Crystal	Symmetry	Method	Result
SeOBr₂	I4̄	r2SCAN+D4	unit cell volume 942.4 Å³; number of atoms in the cell 32
Zr₂TiC₃	I4/mmm	r2SCAN	unit cell volume (Z = 2) 146.3 Å³; volume per atom 12.19 Å³